KNaMgSiS4 (I222); DFT (PBEsol); computed band gap: 3.3 eV
NbHf2C3 (P-3m1), +1.6% uniaxial strain along [0001], other dimensions held; DFT (r2SCAN); lowest optical-branch frequency at the BZ center (negative for an imaginary mode): 111.1 1/cm
SnIr4Sc3 (R-3m); DFT (r2SCAN); C_abs/V of a small sphere in water (400–700 nm): 16 μm²/μm³; C_abs/V of a small sphere in water (700–1350 nm): 4.6 μm²/μm³
WBaN3 (P1); DFT (r2SCAN); distance to the convex hull: 85 meV atom⁻¹; crystal binding energy relative to isolated atoms: 5.62 eV/atom; D_calc: 6.28 g/cm³; formation enthalpy with spin-orbit coupling: -0.734 eV/atom
ZnRhLa6 (I4/mmm); DFT (r2SCAN); worst-axis ρ_0λ: 131 ×10⁻¹⁶ Ω m²
SnCoSi2 (P-3); DFT (r2SCAN); volume: 17 A^3/atom
Cd(C2H6OS)2(SCN)2 (P-1); r2SCAN+rVV10; C 2p PDOS per atom integrated over occupied states: 3.0; centre of gravity of the occupied C 2p states with respect to the top of the valence band: -4.75 eV; O 2p PDOS per atom integrated over occupied states: 4.9; centre of gravity of the occupied O 2p states with respect to the top of the valence band: -3.01 eV; S 3p PDOS per atom integrated over occupied states: 3.5; centre of gravity of the occupied S 3p states with respect to the top of the valence band: -2.89 eV
Mg2Si (Fm-3m), Bi substituting for Si, 1 in 16; DFT (r2SCAN); a: 6.369 Å; doped-site bond distance d_avg, averaged over the 8 nearest neighbours: 2.940 Å; ΔV_atom/V_atom: 1.504 %
SnGaBaH (P3m1), point defect Mg_Ga, in equilibrium with the phases into which the crystal would decompose; r2SCAN with HSE06 band edges; defect formation energy with E_F halfway between the VBM and CBM: 0.31 eV
V2ZrHf2Se10 (C2/m), two-dimensional (2D) nanosheet, 1 layer; r2SCAN+D3(BJ); cleavage energy: 0.4 J/m²
Ni12Nb2P7 (P-6); DFT (r2SCAN); unscreened plasma energy of the conduction electrons: 2.09 eV; smallest eigenvalue of the unscreened plasma frequency tensor: 2.04 eV; energy of the lowest plasmon mode: 21.76 eV; solar absorptance of an opaque sample: 45 %; visible light transmittance of a 10 nm film: 27 %; energy width ΔE of the hyperbolic window: 0.00 eV
C8H21Cl2NOPdS2 (P-1); r2SCAN+rVV10; NN H–O separation: 0.98 Å; NN N–H separation: 1.04 Å; NN H–C separation: 1.09 Å; NN C–S separation: 1.82 Å; NN N–Pd separation: 2.05 Å; NN H–Cl separation: 2.14 Å
Zr2MnFe (P4/mmm); DFT (r2SCAN); principal EFG component V_zz at the Zr site: -0.61 ×10²¹ V/m²; asymmetry parameter η of the Zr EFG tensor: 0.00; magnitude of C_Q(Zr): 2.61 MHz; highest Zr NQR frequency: 0.783 MHz; principal EFG component V_zz at the Mn site: -0.04 ×10²¹ V/m²; principal EFG component V_zz at the Fe site: 0.21 ×10²¹ V/m²
crystalline AgNb on top of amorphous Al2O3, interfacial oxygen 4.5 nm⁻²; r2SCAN with HSE06 band edges (remark: a learned potential made the glass; doubtful); Schottky barrier to the valence band: 4.196 eV
ZnGdAsO(100) surface (P4/nmm), 7.9 Å film; DFT (PBEsol); mean nearest-neighbour distance: 2.305 Å; film thickness (nucleus to nucleus): 6.097 Å; shortest interatomic distance d_min: 2.118 Å
RbEuSe2O8 (C2/m); DFT (r2SCAN); 46 component of the elastic stiffness tensor in Voigt notation: -2.9 GPa
Sn2SbTe3 (P-3m1); DFT (r2SCAN); D_calc: 6.49 g/cm³; formation energy with respect to competing phases: 102 meV atom⁻¹; crystal binding energy relative to isolated atoms: 2.76 eV/atom; D(E_F): 0.58 per eV per atom
AuPd2Sc (P4/mmm); hybrid DFT (HSE06); computed band gap: 0.0 eV
Zn2Si2AsP3 (C2); DFT (r2SCAN); formation energy per atom: -0.4 eV/atom
Cu2VSe4 (P-42m); r2SCAN+rVV10; energy of exfoliation: 20.2 meV/Å^2; exfoliation energy E_exf: 88 meV atom⁻¹; E_exf (lower-energy stacking): 21.4 meV/Å^2; monolayer density of states at the Fermi level: 0.57 per eV per atom; monolayer work function: 5.73 eV
Ni2La3 (R-3c); DFT (r2SCAN); perceptual lightness L*: 80; a*: 1; CIELAB b* (+ yellow, − blue): 0.00; colour coordinate C* (CIELAB): 1
Cd2Ca3Sb4 (C2/m); hybrid DFT (HSE06); formation energy per atom: -0.8 eV/atom
Pb5SSe3Te (I4mm), -2.25% uniaxial strain along [001]; B1WC; computed smallest valence-to-conduction band gap at the same k-point: 0.807 eV
Sr6AgAu (P-31c); DFT (r2SCAN); Ag 4d PDOS per atom integrated over occupied states: 9.9; barycentre of the filled part of the Ag 4d band referenced to the Fermi energy: -5.31 eV; Au 5d PDOS per atom integrated over occupied states: 9.9; barycentre of the filled part of the Au 5d band referenced to the Fermi energy: -5.00 eV
ReMo3S6Te2 (Pmm2), point defect Cl_S (site 2 of 3), 16.7% Cl; rev-vdW-DF2; DOS near E_F (about ±0.4 eV): 0.267 states/eV per atom
ZnSCl2 (C2), ion: Mn2+; r2SCAN+U, scaled to measurement; Mn²⁺ luminescence energy from r2SCAN+U: 2.43 eV
Be3N2 (Cmc21); r2SCANh; net spin moment: 0.0 μ_B/atom
Al4Ni2RhRu (P4/mmm), point defect Ag_Ru, 1 in 4; HISS; DOS near E_F (about ±0.4 eV): 0.295 states/eV per atom
orthorhombic silicon diselenide, point defect P_Si; r2SCAN+rVV10 with HSE06 band edges; ZPL of the conduction-band-to-defect transition (initial charge state +1): 1.34 eV; lattice relaxation energy for electron capture by the +1 charge state: 0.39 eV; mean phonon energy ħω for electron capture at q = +1: 29 meV; lower-bound Huang-Rhys factor for capture of an electron by the defect with charge +1: 13.6; classical barrier height E_b for radiationless electron capture at defect charge +1: 0.57 eV; emission maximum assuming radiative electron capture by a center of charge +1: 0.94 eV
lanthanum magnesium titanate (P2_1/c), point defect V_Ti; r2SCAN with HSE06 band edges (remark: further charges may be stable); ZPL of the conduction-band-to-defect transition (initial charge state -3): 3.28 eV; lattice relaxation energy for electron capture by the -3 charge state: 0.96 eV; mean phonon energy ħω for electron capture at q = -3: 46 meV; lower-bound Huang-Rhys factor for capture of an electron by the defect with charge -3: 20.9; classical barrier height E_b for radiationless electron capture at defect charge -3: 1.40 eV; emission maximum assuming radiative electron capture by a center of charge -3: 2.32 eV
C13H9BF2N2O (Cc); r2SCAN+rVV10; principal EFG component V_zz at the B site: 0.30 ×10²¹ V/m²; asymmetry parameter η of the B EFG tensor: 0.85; magnitude of C_Q(B): 0.293 MHz; highest B NQR frequency: 0.163 MHz; principal EFG component V_zz at the O site: 13.0 ×10²¹ V/m²; asymmetry parameter η of the O EFG tensor: 0.02
CoTh2C (Cmcm); DFT (r2SCAN); absorptive part of the interband relative permittivity at 0.5 eV: 47; absorptive part of the interband relative permittivity at 0.75 eV: 43; absorptive part of the interband relative permittivity at 1 eV: 37; absorptive part of the interband relative permittivity at 1.25 eV: 35; absorptive part of the interband relative permittivity at 1.5 eV: 30; absorptive part of the interband relative permittivity at 2 eV: 23